compound; space group; case; theory; result
MoAu3Te4; No. 215; -; PBEsol+DMFT; electronic specific-heat coefficient γ 31.488 mJ/(mol K²)
ZnCoON; No. 129; -; r²SCAN; "isochoric molar heat capacity at 50 K 12.8 J/(mol K); isochoric molar heat capacity at 100 K 33.2 J/(mol K); isochoric molar heat capacity at 200 K 63.6 J/(mol K); isochoric molar heat capacity at 298 K 78.8 J/(mol K); isochoric molar heat capacity at 600 K 93.6 J/(mol K); isochoric molar heat capacity at 1000 K 97.6 J/(mol K)"
TeS; P1; -; r²SCAN+rVV10; "isochoric molar heat capacity at 50 K 20.6 J/(mol K); isochoric molar heat capacity at 100 K 33.8 J/(mol K); isochoric molar heat capacity at 200 K 43.8 J/(mol K); isochoric molar heat capacity at 298 K 46.8 J/(mol K); isochoric molar heat capacity at 600 K 49.0 J/(mol K); isochoric molar heat capacity at 1000 K 49.6 J/(mol K)"
MnRhPd6; No. 12; -; r²SCAN; "energy above the hull (EAH) 58 meV/atom; E_coh 4.30 eV/atom; electronic DOS g(E_F) 0.97 per eV per atom; unenhanced Sommerfeld coefficient γ 18.24 mJ/(mol K²); density ρ 11.16 g cm⁻³"
MgRu4Sb12; No. 204; -; r²SCAN; "energy above the hull (EAH) 101 meV/atom; E_coh 3.53 eV/atom; electronic DOS g(E_F) 0.84 per eV per atom; unenhanced Sommerfeld coefficient γ 33.5 mJ/(mol K²); density ρ 7.72 g cm⁻³; spin-orbit-corrected formation energy per atom -0.151 eV/atom"
Sc2Pd3Si; No. 194; -; r²SCAN; "energy above the hull (EAH) 80 meV/atom; E_coh 5.05 eV/atom; electronic DOS g(E_F) 0.47 per eV per atom; unenhanced Sommerfeld coefficient γ 6.66 mJ/(mol K²); density ρ 7.37 g cm⁻³"
Li8La7Ge10; Cmmm; -; r²SCAN; "energy above the hull (EAH) 0.0 meV/atom; E_coh 3.95 eV/atom; electronic DOS g(E_F) 0.18 per eV per atom; unenhanced Sommerfeld coefficient γ 10.5 mJ/(mol K²); density ρ 5.38 g cm⁻³"
TaVN; P3m1; (11-20) surface, 6.0 Å film; PBEsol+DMFT; electronic specific-heat coefficient γ 9.987 mJ/(mol K²)